## ordered Sn₀.₂₅Ge₀.₂₅Si₀.₅ (space group I2₁2₁2₁, no. 24)
DFT-HSE06 results
lattice thermal conductivity along a at 300 K by the Boltzmann equation in HSE06: 28.79 W/(m K)
lattice thermal conductivity along b at 300 K by the Boltzmann equation in HSE06: 29.42 W/(m K)
lattice thermal conductivity along c at 300 K by the Boltzmann equation in HSE06: 25.00 W/(m K)
free path beyond which half of the heat is carried at 300 K by the Boltzmann equation in HSE06: 605.6 nm
mean lattice thermal conductivity with one isotope of each element at 300 K by the Boltzmann equation in HSE06: 30.82 W/(m K)
share of the heat-carrying phonons' scattering that is by four-phonon collisions at 300 K by the Boltzmann equation in HSE06: 6.3 %